1. AlPt4Fe3 (space group P4/mmm): r2SCAN meta-GGA E_form -0.52 eV atom⁻¹
2. PtLiRbF6 (space group P312): r2SCAN meta-GGA E_form -2.34 eV atom⁻¹
3. C14H22N2Sn (space group Cmcm): r2SCAN+rVV10 E_form -0.09 eV atom⁻¹
4. Mg4PtPdGe2 (space group P-6m2): HSE06 hybrid DFT (remark: doubtful: it includes the strain energy of another functional's geometry) E_form -0.59 eV atom⁻¹
5. ZrZnBi2O6 (space group P21): r2SCAN meta-GGA E_form -2.01 eV atom⁻¹
6. In2La3 (space group Immm): HSE06 hybrid DFT E_form -0.54 eV atom⁻¹
7. TaNbAl4 (space group F-43m): PET-MAD-S 1.6 (machine-learned potential) E_form -0.31 eV atom⁻¹
8. AuAgLa2 (space group Amm2): revTPSS (remark: doubtful: it includes the strain energy of another functional's geometry) E_form -0.45 eV atom⁻¹
9. HfCu2 (space group I4/mmm): r2SCAN meta-GGA E_form -0.12 eV atom⁻¹
10. CuSO4 (space group P-42c): r2SCAN meta-GGA E_form -1.11 eV atom⁻¹ [expt.: CuSO4 (orthorhombic, Pnma): formation enthalpy -771.4 kJ/mol]
11. Fe2IrSi (space group F-43m): r2SCAN meta-GGA E_form -0.37 eV atom⁻¹
12. ScBa2O4 (space group I4/mmm): GGA-PBEsol E_form -2.84 eV atom⁻¹
13. AlGa2Sc4BN8 (space group P1): r2SCAN meta-GGA E_form -1.28 eV atom⁻¹
14. AuCs2Cl (space group R3m): SCAN+rVV10 E_form -1.28 eV atom⁻¹
15. AlLaSi2 (space group Pnma): r2SCAN meta-GGA E_form -0.48 eV atom⁻¹
16. Sb8S3 (space group R-3m): optB86b-vdW E_form -0.10 eV atom⁻¹
17. CsPbYBr6 (space group P312): r2SCAN+rVV10 E_form -1.75 eV atom⁻¹
18. IrHgRbF6 (space group P312): r2SCAN meta-GGA E_form -1.94 eV atom⁻¹
19. PtSiSb (space group Pbca): r2SCAN+rVV10 E_form -0.52 eV atom⁻¹
20. VO2F (space group Cc): r2SCAN meta-GGA E_form -2.59 eV atom⁻¹
21. NpNa4Se5 (space group I4/m): r2SCAN+rVV10 E_form -1.23 eV atom⁻¹
22. OI-HfO2: HSE06+D3 E_form -3.68 eV atom⁻¹ [expt.: HfO2 (monoclinic, P21/c): formation enthalpy -1144.7 kJ/mol (298 K)]
23. mixed-valence perovskite AuCsI3: r2SCAN+rVV10 E_form -0.82 eV atom⁻¹
24. YRhGa (space group Pnma): GGA-PBEsol E_form -0.90 eV atom⁻¹